## P4/nmm LaCuOS(101) on P-3m1 SrMg2Sb2(0001)
r2SCAN+rVV10 results
ideal work of separation (W_sep): 0.94 J/m²
d_min (film–substrate): 2.00 angstrom
interface dipole potential step ΔV: -0.18 eV

## R-3m Bi2Te3(0001) on Pnma YCuS2(001)
r2SCAN+rVV10 results
ideal work of separation (W_sep): 0.25 J/m²
d_min (film–substrate): 2.65 angstrom
interface dipole potential step ΔV: -0.33 eV

## FePd(100)/BAs(110)
r2SCAN+rVV10 results
remark: this method failed a lab check: work of separation
ideal work of separation (W_sep): 2.15 J/m²

## P-3m1 SrMg2N2(0001) on F-43m GaN(110)
r2SCAN+rVV10 results
ideal work of separation (W_sep): 1.88 J/m²
d_min (film–substrate): 2.01 angstrom
interface dipole potential step ΔV: -1.94 eV